Al5Pd2 (space group C2/c) was studied in DFT-r2SCAN, where its CIE L* equals 81, its color coordinate a* equals 1, its b* value equals -2 and its CIELAB chroma C* equals 2.
Y3AsSe2 (space group P-3m1) was studied in DFT-r2SCAN, where its CIE L* equals 40, its color coordinate a* equals 10, its b* value equals -19 and its CIELAB chroma C* equals 21.
OsPt3Si4Th2 (space group P-4m2) was studied in DFT-r2SCAN, where its CIE L* equals 76, its color coordinate a* equals -1, its b* value equals 2 and its CIELAB chroma C* equals 2.
Within DFT-r2SCAN, Al3Sc2Y3 (space group Immm) is found to have a CIE L* of 80, a color coordinate a* of -2, a b* value of 2 and a CIELAB chroma C* of 3.
CaRhB4 (space group Cmmm) was studied in DFT-r2SCAN, where its CIE L* equals 72, its color coordinate a* equals -1, its b* value equals 2 and its CIELAB chroma C* equals 2.
Within DFT-r2SCAN, CuLa2P4Pt3 (space group P-4m2) is found to have a CIE L* of 70, a color coordinate a* of 1, a b* value of -5 and a CIELAB chroma C* of 5.
Within DFT-r2SCAN, La5Ni4 (space group C2/m) is found to have a CIE L* of 81, a color coordinate a* of 1, a b* value of 4 and a CIELAB chroma C* of 4.
Within DFT-r2SCAN, SrAg3Cd2 (space group P6/mmm) is found to have a CIE L* of 89, a color coordinate a* of 2, a b* value of 10 and a CIELAB chroma C* of 10.